First-principles data

DFT (PBE) gives rhombohedral IrAgCd4Al2 (space group R3m) a volume of the unit cell (hexagonal axes) of 492.6 Å³, a number of formula units Z of 3 and a volume per atom of 20.53 Å³.
r²SCAN+D3(BJ) gives monoclinic GeF4 (space group C2/c) (remark: doubtful: two programs disagree under rev-vdW-DF2) a volume of the unit cell (Z = 4) of 269.6 Å³.
r2SCAN meta-GGA gives orthorhombic Lu2NiSn6 (space group Cmmm) a volume of the conventional unit cell of 420.1 Å³ and a number of formula units Z of 2.
rVV10 gives Pt2Se3Te (space group C2/m) a volume of the conventional unit cell (24 atoms) of 550.6 Å³.